Compound	Symmetry	Theory	Result
Na2SrPdBi4	P4/nmm	r²SCAN+rVV10	unit cell volume 446.7 Å³; number of atoms in the cell 16
rhombohedral Ga₂Al₅As₅Bi₂	R3m	r²SCAN	unit cell volume (hexagonal axes, 42 atoms) 1060 Å³